{"compound": "CsRb₂InBr₄", "space_group": "P2/m, #10", "method": "DFT-r2SCAN", "mean distance from Br to its 6 nearest neighbours [Å]": 3.480}